GW (G₀W₀@r2SCAN) run on orthorhombic YNbIr2Sb2 (Pmn21) finished: calculated band gap = 0.9 eV
HSE06 run on Hg3ZrS2F6 (P-3m1) finished: calculated band gap = 4.8 eV
DD-RSH-CAM run on monoclinic selenium disulfide (C2) finished: calculated band gap = 2.6 eV
HSE06 run on Ca2ScTaO6 (Fm-3m), on the lattice of Ca2ScBiO6 (remark: doubtful: two programs disagree under PBEsol) finished: calculated band gap = 4.7 eV
r2SCAN run on orthorhombic ZrTa2Pd3Zn6 (Imm2) finished: calculated band gap = 0.0 eV
vdW-DF run on cubic Sc2RuPd (Fm-3m) finished: calculated band gap = 0.0 eV
r2SCAN+rVV10 run on orthorhombic Cu3AsSe4 (Pmn21) finished: calculated band gap = 0.0 eV [measured: Cu3AsSe4 (I-42m): band gap = 0.88 eV (298 K)]
HSE06 run on tetragonal Rh4ZnGe2 (P4/mmm) finished: calculated band gap = 0.0 eV